First-principles data

| crystal | space group | theory | result |
|---|---|---|---|
| Pt2RhZn | Pmm2 | SevenNet-0 (machine-learned potential) | conventional cell volume 59.66 Å³; number of atoms in the cell 4 |
| SrGeO3 | R32 | MACE-MPA-0+D3(BJ) (machine-learned potential) | unit cell volume (hexagonal axes) 389.9 Å³; number of atoms in the cell 30 |
| rhombohedral RuTi | R-3m | optB88-vdW | cell volume V (hexagonal axes) 87.83 Å³; number of formula units Z 3; volume per atom 14.64 Å³ |
| orthorhombic BeHg<sub>3</sub>S<sub>2</sub>Se<sub>2</sub> | Cmm2 | PBEsol | unit cell volume (Z = 2) 380.3 Å³ |
| orthorhombic In<sub>3</sub>V<sub>2</sub>Hf<sub>3</sub> | Immm | MACE-MPA-0 (machine-learned potential) | unit cell volume 316.1 Å³; number of atoms in the cell 16 |
| hexagonal GaHf<sub>6</sub>Sb<sub>2</sub> | P-62m | r²SCAN | conventional cell volume (Z = 1) 189.8 Å³ |
| Ta2NbN3 | P-6 | PBEsol | volume of the unit cell 67.38 Å³; number of formula units Z 1 |
| orthorhombic WTe<sub>3</sub>O<sub>12</sub> | Pmm2 | rVV10 | cell volume V 197.6 Å³; number of formula units Z 1; volume per atom 12.35 Å³ |